Simulation summary

compound	space group	system	functional	remark	result
GeS	P4/nmm	-	r2SCAN + SOC	-	SOC-induced valence-band spin splitting 0.00 meV; VB spin-splitting coefficient α 0.00 eV Å; CB spin splitting 0.00 meV; spin-splitting coefficient α for conduction electrons 0.00 eV Å
Pr2O2Se	P-3m1, #164	(01-11) slab, terminated by O over Pr, from the bulk band edges	HSE06	4f levels left out	surface EA 2.22 eV